Computed values

| Crystal | Symmetry | Theory | D(EF) [per eV per atom] |
|---|---|---|---|
| Ga2ZnIr2 | P4/mbm | DFT-r2SCAN | 0.26 |
| Zn6CuPtBa2 | R-3m | DFT-r2SCAN | 0.52 |
| Ga5Ir4Ni | P4/mmm | DFT-r2SCAN | 0.35 |
| InZn5Ca6 | Cmmm | DFT-r2SCAN | 0.60 |